Computed values

ZrTa5Mo6 [Immm]
functional: GGA-PBEsol
cell volume V: 397.1 Å³
number of formula units Z: 2